DFT results

formula & symmetry & case & functional & remark & result \\
\hline
SrSiO3 & Pm-3m & - & r²SCAN & - & mean longitudinal polar phonon 94 meV \\
Ge5 S1 Se2 Te2 & R3m & - & PET-OMAD-S (machine-learned potential) & - & lowest optical phonon at the zone centre (negative if imaginary) 41.99 cm⁻¹ \\
C_Si at the TiN(001)/Si(001) interface & - & 1.35×10¹⁴/cm² & HSE06 & an idealized interface; the same calculation in r2SCAN failed its lab check & segregation energy (from the interior of Si) -0.87 eV \\
Si4 Ti2 V3 & P2$_1$/c & - & PBEsol & - & bulk modulus 182 GPa \\
Ir1 La2 O6 & P2$_1$/c & - & r²SCAN & - & density 7.12 g/cm³; energy above competing phases -31 meV/atom; cohesive energy 6.03 eV/atom \\
F7 La1 Sr2 & P3m1 & - & r²SCAN & - & mean longitudinal polar phonon 47 meV \\
trigonal PtSe$_2$(0001) deposited on tetragonal Ta$_2$Ni(110) & - & - & r2SCAN+rVV10 & - & work of separation 2.53 J/m²; shortest distance across 2.53 Å; contact potential 0.980 eV \\
Nb3 S6 Sn1 & P6$_3$22 & - & PBEsol + SOC & - & plasma energy (a) 2.7 eV; plasma energy (c) 0.77 eV \\